| formula | symmetry | functional | result |
|---|---|---|---|
| Pt$_{5}$Cu$_{3}$ | R$\bar{3}$m, no. 166 | MACE-MPA-0 (machine-learned potential) | cell volume per atom 14.4 Å³/atom |
| Ca$_{3}$GaN$_{3}$ | P6$_{3}$/m, no. 176 | r2SCAN meta-GGA | energy above the hull (EAH) 0.0 meV per atom; cohesive energy 4.32 eV per atom; volumetric mass density 3.44 g/cm3 |